crystal; space group; method; result
AlHgNb4C2; P-6m2; PBEsol+DMFT; electronic heat capacity coefficient 9.832 mJ/(mol K²)
Ca2Cu3In5; Cmc21; r2SCAN; "E_hull 60 meV atom⁻¹; cohesive energy 3.09 eV/atom; total DOS at the Fermi energy 0.38 per eV per atom; bare Sommerfeld coefficient 8.9 mJ/(mol K²); mass per unit volume 6.62 g/cm3"
Ga4ScLa; P6/mmm; r2SCAN; "E_hull 49 meV atom⁻¹; cohesive energy 3.89 eV/atom; total DOS at the Fermi energy 0.57 per eV per atom; bare Sommerfeld coefficient 7.98 mJ/(mol K²); mass per unit volume 6.31 g/cm3"
SnScF7; P21/c; r2SCAN; "Cv (T = 50 K) 31.5 J/(mol K); Cv (T = 100 K) 87.3 J/(mol K); Cv (T = 200 K) 154.8 J/(mol K); Cv (T = 298 K) 184.5 J/(mol K); Cv (T = 600 K) 212.4 J/(mol K); Cv (T = 1000 K) 220.5 J/(mol K)"
LuAgSe2; P212121; r2SCAN; "50 K vibrational entropy 33.6 J/(mol K); 100 K vibrational entropy 78.8 J/(mol K); 200 K vibrational entropy 139.6 J/(mol K); 298 K vibrational entropy 177.6 J/(mol K); 600 K vibrational entropy 246.4 J/(mol K); 1000 K vibrational entropy 297.2 J/(mol K)"
Mn3Ni2O8; C2/m; r2SCAN+U; "50 K vibrational entropy 5 J/(mol K); 100 K vibrational entropy 31 J/(mol K); 200 K vibrational entropy 110 J/(mol K); 298 K vibrational entropy 190 J/(mol K); 600 K vibrational entropy 377 J/(mol K); 1000 K vibrational entropy 533 J/(mol K)"
Sc6Mg2N; Fm-3m; r2SCAN; "lowest optical-branch frequency at the BZ center (negative for an imaginary mode) 66.87 1/cm; linear CTE α_avg (300 K) 9.489 ×10⁻⁶ K⁻¹; mode-averaged Grüneisen parameter at T = 300 K 1.026; constant-pressure heat capacity at 300 K 211.23 J/(mol K); entropy (298.15 K) 250.56 J/(mol K)"
Zn2NiIr2Zr3Mg; Amm2; PBEsol+DMFT; electronic heat capacity coefficient 15.408 mJ/(mol K²)
Zn3PtSc2; Fmmm; r2SCAN; "E_hull 44 meV atom⁻¹; cohesive energy 3.69 eV/atom; total DOS at the Fermi energy 0.46 per eV per atom; bare Sommerfeld coefficient 6.48 mJ/(mol K²); mass per unit volume 7.88 g/cm3; spin-orbit-corrected formation energy per atom -0.663 eV/atom"
Hg2CdTeSe2; Cmc21; r2SCAN+rVV10; "E_hull 43 meV atom⁻¹; cohesive energy 2.12 eV/atom; total DOS at the Fermi energy 0.002 per eV per atom; bare Sommerfeld coefficient 0.024 mJ/(mol K²); mass per unit volume 7.20 g/cm3; spin-orbit-corrected formation energy per atom -0.344 eV/atom"
InPd2O4; I41/a; r2SCAN; "E_hull 32 meV atom⁻¹; cohesive energy 4.15 eV/atom; total DOS at the Fermi energy 0.19 per eV per atom; bare Sommerfeld coefficient 3.15 mJ/(mol K²); mass per unit volume 8.19 g/cm3"
Zr6VSb2; P-62m; PBEsol+DMFT; electronic heat capacity coefficient 16.335 mJ/(mol K²)